Ni7Cu4Zn [P-1]
functional: r2SCAN
bulk elastic modulus: 189 GPa

monoclinic Co<sub>3</sub>YLa<sub>5</sub> [No. 12]
functional: r2SCAN
La 5d PDOS per atom integrated over occupied states: 2.3
occupied La 5d band centre relative to E<sub>F</sub>: -1.62 eV
La 4f PDOS per atom integrated over occupied states: 0.2
occupied La 4f band centre relative to E<sub>F</sub>: -1.42 eV
Y 4d PDOS per atom integrated over occupied states: 1.8
occupied Y 4d band centre relative to E<sub>F</sub>: -1.51 eV

ZrMn6Sn6 [P6/mmm], (0001) surface, ending in half a plane of Sn over Sn
functional: r2SCAN
vertical relaxation of surface tin (negative towards the centre of the slab): 0.04 Å

crystalline MoScN<sub>2</sub> in contact with Al<sub>2</sub>O<sub>3</sub>, interfacial oxygen 2 nm⁻²
functional: r2SCAN
remark: a learned potential made the glass
vacuum WF of the gate electrode with the dielectric removed: 4.576 eV
unrelaxed work of separation: 3.078 J/m^2

InP(001)/V<sub>3</sub>Pd interface
functional: r2SCAN with HSE06 band edges
remark: this method failed its lab check
φ<sub>Bn</sub>: 0.42 eV
φ<sub>Bp</sub>: 0.92 eV

monoclinic MoWSSe<sub>3</sub> [No. 6], -0.8% uniaxial strain along [010]
functional: PBE0@PBE
theoretical bandgap energy: 2.0 eV

ScPd2Ga2 [Pmmn]
functional: r2SCAN
interband part of Im ε(ω) at a photon energy of 3 eV: 11
interband part of Im ε(ω) at a photon energy of 5 eV: 8.3

CdGaAsS [I212121]
functional: HSE06, with r2SCAN's spin-orbit correction
theoretical photodiode E<sub>g</sub>: 1.42 eV